{"formula": "Cu3Ca2O5", "sg": "Cmmm, No. 65", "xc": "Boltzmann equation in r2SCAN+U", "coherence fraction κ_C/κ_L at 300 K (r2SCAN+U, BTE) [%]": 11.76, "mean relative phonon linewidth at 300 K (BTE, r2SCAN+U) [%]": 3.60}
{"formula": "P63/mmc WS2(0001) on F-43m InP(111)B", "xc": "r2SCAN+rVV10", "work of interfacial separation [J/m^2]": 0.33, "minimum interfacial distance [Å]": 3.02, "potential step due to the interface dipole [eV]": -0.33}
{"formula": "orthorhombic AlGaN2(010) [wurtzite (10-10)] on a scheelite hafnium germanate (001) substrate", "xc": "r2SCAN+rVV10", "work of interfacial separation [J/m^2]": 1.02, "minimum interfacial distance [Å]": 1.91, "potential step due to the interface dipole [eV]": -0.211}
{"formula": "PdLaBr", "sg": "P-3m1, No. 164", "xc": "HSE", "theoretical bandgap energy [eV]": 0.99}